DFT results

At the SOGGA11 level, Ag at the Ge position (site 2 of 2) in HfGe$_{3}$O$_{8}$ (P2/m, #10) (1 of 12 replaced) shows a net magnetic moment of the simulation cell (spin only) of 1 μB and a maximum local spin moment of 0.346 μB.
According to r2SCAN+rVV10, Cd at the Si position in orthorhombic silicon diselenide (Ibam, #72) (1 of 12 replaced) has a net magnetic moment of the simulation cell (spin only) of 2 μB and a maximum local spin moment of 0.189 μB.